Calculations on BaPt3Cu2 [P6/mmm] with r²SCAN yield a share of the equilibrium shape on {0001} of 4.2 %.